DFT results

## CdS0.743Se0.257 (F-43m), chemically disordered alloy
r2SCAN+rVV10 results
E_f: -0.8 eV per atom

## ZnCo2MnO4 (I-42m)
r2SCAN+U results
E_f: -1.5 eV per atom

## tetragonal Ta4NbMn (P4/mmm)
DFT-r2SCAN results
E_f: 0.0 eV per atom

## orthorhombic Pt4Al5Ge (Cmmm)
DFT-PBEsol results
E_f: -0.7 eV per atom

## TiRh6Al5 (Cmmm)
DFT-r2SCAN results
E_f: -1.1 eV per atom

## tetragonal Ga2Te3 (P42/mnm)
r2SCAN+rVV10 results
E_f: -0.3 eV per atom
experiment: Ga2Te3 (F-43m): formation enthalpy -199 kJ/mol (298 K, calorimetry)

## monoclinic BiGaGeO5 (C2/c)
DFT-r2SCAN results
E_f: -1.7 eV per atom

## rhombohedral Zn3GaAl3 (R-3)
DFT-r2SCAN results
E_f: 0.1 eV per atom

## triclinic Ti4TeO11 (P-1)
DFT-HSE06 results
E_f: -2.6 eV per atom

## orthorhombic MgSe2 (Pnnm)
PET-OMat-S (machine-learned potential) results
E_f: -0.8 eV per atom

## monoclinic AuCrTe4 (P2/m)
r2SCAN+rVV10 results
E_f: -0.2 eV per atom

## orthorhombic LaPd4As2 (Cmmm)
DFT-r2SCAN results
E_f: -0.8 eV per atom

## rhombohedral Mg2GaN (R-3m)
DFT-HSE06 results
E_f: -0.4 eV per atom

## tetragonal CrPd12Zn3 (P4/mmm)
DFT-r2SCAN results
remark: doubtful: it includes the strain energy of another functional's geometry
E_f: -0.3 eV per atom

## monoclinic HgN2I2 (C2/m)
r2SCAN+rVV10 results
E_f: -0.2 eV per atom

## Nb12ZnAl3 (Pmmm)
DFT-r2SCAN results
E_f: -0.2 eV per atom

## tetragonal Li2TlAlSe4 (I-4)
PET-OMAD-S (machine-learned potential) results
E_f: -0.8 eV per atom

## tetragonal AuIn3Sb2Te2 (P-4m2)
r2SCAN+SOC results
E_f: -0.3 eV per atom

## triclinic Mg3W3Si4O10S6F2 (P-1)
r2SCAN+rVV10 results
E_f: -2.5 eV per atom

## Ca6Ag16P (Im-3m)
DFT-r2SCAN results
E_f: -0.3 eV per atom

## SrPt2SbGe (P4/nmm)
PET-OMAD-S (machine-learned potential) results
E_f: -0.8 eV per atom

## tetragonal Mg2Hg3S4Se (I-4m2)
PET-OMat-S (machine-learned potential) results
E_f: -0.6 eV per atom

## Pt2SnSb3 (Pm)
PET-MAD-S 1.6 (machine-learned potential) results
E_f: -0.5 eV per atom

## RbAgSnBi2 (P-3m1)
DFT-r2SCAN results
E_f: -0.2 eV per atom